Calculated properties

CoZnSr2O4 (Pmc21) by HSE06 -> calculated smallest valence-to-conduction band separation at the same k-point 3.32 eV, crystal density 5.48 g cm⁻³
huntite-type GdFe3B4O12, DFT+U geometry obtained with the r2SCAN functional by CAM-B3LYP -> calculated smallest valence-to-conduction band separation at the same k-point 6.95 eV